Computed values

Calculations on HfCoMg30O32 in No. 123 with r2SCAN+U yield a field gradient Vzz (Co) of 1.01 ×10²¹ V/m², a field gradient's asymmetry (Co) of 0.05, a quadrupole coupling size (Co) of 10.3 MHz, a highest NQR line (Co) of 2.21 MHz, a field gradient Vzz (Hf) of -4.44 ×10²¹ V/m² and a field gradient's asymmetry (Hf) of 0.76.
Calculations on Bi2BaSb in No. 12 with r2SCAN+rVV10 yield a field gradient Vzz (Ba) of -7.20 ×10²¹ V/m², a field gradient's asymmetry (Ba) of 0.64, a quadrupole coupling size (Ba) of 41.1 MHz, a highest NQR line (Ba) of 21.9 MHz, a field gradient Vzz (Bi) of -53.6 ×10²¹ V/m² and a field gradient's asymmetry (Bi) of 0.36.
With r²SCAN, we obtain for Hf5Ge3N in No. 193 a field gradient Vzz (Ge) of 9.04 ×10²¹ V/m², a field gradient's asymmetry (Ge) of 0.77, a quadrupole coupling size (Ge) of 42.8 MHz, a highest NQR line (Ge) of 6.78 MHz, a field gradient Vzz (N) of -1.38 ×10²¹ V/m² and a field gradient's asymmetry (N) of 0.00.
With r²SCAN, we obtain for AlBaH4I in No. 12 a field gradient Vzz (Ba) of -1.55 ×10²¹ V/m², a field gradient's asymmetry (Ba) of 0.12, a quadrupole coupling size (Ba) of 8.83 MHz, a highest NQR line (Ba) of 4.42 MHz, a field gradient Vzz (Al) of 1.68 ×10²¹ V/m² and a field gradient's asymmetry (Al) of 0.26.